Computed values

According to HSE06, EuCu16Cd7Sn8Te24S8 (Cm) has a calculated bandgap energy of 0.70 eV.
At the r2SCANh level, orthorhombic SiGe (Pnnm, No. 58) shows a calculated bandgap energy of 1.14 eV. Experiment gives Si0.5Ge0.5 (alloy, amorphous) an optical gap of 1.43 eV (film, hydrogenated a-Si,Ge:H, about 50 at.% Ge, magnetron sputtered, Tauc plot).
According to r2SCAN, Rh2PdIn3 (P4/mmm) has a calculated bandgap energy of 0.00 eV.
According to HSE06, tetragonal C<sub>7</sub>H<sub>8</sub>N<sub>2</sub> (I-4, No. 82) has a calculated bandgap energy of 4.62 eV.
According to r2SCAN+rVV10, triclinic C<sub>13</sub>H<sub>11</sub>ClN<sub>2</sub>O<sub>2</sub> (P-1, No. 2) has a calculated bandgap energy of 1.79 eV.
According to HSE06, tetragonal RaInAlSe<sub>4</sub> (P4/nbm, No. 125) has a calculated bandgap energy of 2.73 eV.
According to HSE06, triclinic Bi<sub>3</sub>Sb<sub>3</sub>F<sub>22</sub> (P1, No. 1) has a calculated bandgap energy of 5.42 eV.
At the r2SCAN+rVV10 level, tetragonal ZrNi<sub>5</sub>As (P4/mmm, No. 123) shows a calculated bandgap energy of 0.00 eV.